Calculated properties

C14 Zn2Mg was studied in r2SCAN, where its constant-volume heat capacity at 50 K equals 21.9 J/(mol K), its constant-volume heat capacity at 100 K equals 49.5 J/(mol K), its constant-volume heat capacity at 200 K equals 66.6 J/(mol K), its constant-volume heat capacity at 298 K equals 71.1 J/(mol K), its constant-volume heat capacity at 600 K equals 73.8 J/(mol K) and its constant-volume heat capacity at 1000 K equals 74.4 J/(mol K). In the lab, it shows a heat capacity of 75 J/(mol K) (290 to 373 K).
K3AsSe3 [#198] was studied in r²SCAN+rVV10, where its constant-volume heat capacity at 50 K equals 83.3 J/(mol K), its constant-volume heat capacity at 100 K equals 134.4 J/(mol K), its constant-volume heat capacity at 200 K equals 162.4 J/(mol K), its constant-volume heat capacity at 298 K equals 168.7 J/(mol K), its constant-volume heat capacity at 600 K equals 172.9 J/(mol K) and its constant-volume heat capacity at 1000 K equals 174.3 J/(mol K).
MoAlCa2O6 [#14] was studied in r²SCAN+U, where its constant-volume heat capacity at 50 K equals 17 J/(mol K), its constant-volume heat capacity at 100 K equals 68 J/(mol K), its constant-volume heat capacity at 200 K equals 147 J/(mol K), its constant-volume heat capacity at 298 K equals 189 J/(mol K), its constant-volume heat capacity at 600 K equals 231 J/(mol K) and its constant-volume heat capacity at 1000 K equals 242 J/(mol K).
Within r2SCAN, RhO2H [#31] is found to have a constant-volume heat capacity at 50 K of 3.6 J/(mol K), a constant-volume heat capacity at 100 K of 15.2 J/(mol K), a constant-volume heat capacity at 200 K of 38.0 J/(mol K), a constant-volume heat capacity at 298 K of 53.6 J/(mol K), a constant-volume heat capacity at 600 K of 76.8 J/(mol K) and a constant-volume heat capacity at 1000 K of 88.8 J/(mol K).
CdMgSe2 [#8] was studied in r²SCAN+rVV10, where its constant-volume heat capacity at 50 K equals 36.4 J/(mol K), its constant-volume heat capacity at 100 K equals 65.2 J/(mol K), its constant-volume heat capacity at 200 K equals 87.6 J/(mol K), its constant-volume heat capacity at 298 K equals 93.6 J/(mol K), its constant-volume heat capacity at 600 K equals 98.4 J/(mol K) and its constant-volume heat capacity at 1000 K equals 99.2 J/(mol K).
Within r2SCAN, Mg2TeO5 [#15] is found to have a constant-volume heat capacity at 50 K of 12.0 J/(mol K), a constant-volume heat capacity at 100 K of 44.8 J/(mol K), a constant-volume heat capacity at 200 K of 107.2 J/(mol K), a constant-volume heat capacity at 298 K of 143.2 J/(mol K), a constant-volume heat capacity at 600 K of 181.6 J/(mol K) and a constant-volume heat capacity at 1000 K of 192.8 J/(mol K).
BeNa2Se2 [#72] was studied in r2SCAN, where its constant-volume heat capacity at 50 K equals 37.0 J/(mol K), its constant-volume heat capacity at 100 K equals 75.5 J/(mol K), its constant-volume heat capacity at 200 K equals 103.5 J/(mol K), its constant-volume heat capacity at 298 K equals 113.5 J/(mol K), its constant-volume heat capacity at 600 K equals 121.5 J/(mol K) and its constant-volume heat capacity at 1000 K equals 123.5 J/(mol K).
Within r²SCAN+rVV10, C2H3N [#36] is found to have a constant-volume heat capacity at 50 K of 18.0 J/(mol K), a constant-volume heat capacity at 100 K of 36.6 J/(mol K), a constant-volume heat capacity at 200 K of 54.6 J/(mol K), a constant-volume heat capacity at 298 K of 65.4 J/(mol K), a constant-volume heat capacity at 600 K of 92.4 J/(mol K) and a constant-volume heat capacity at 1000 K of 114.0 J/(mol K).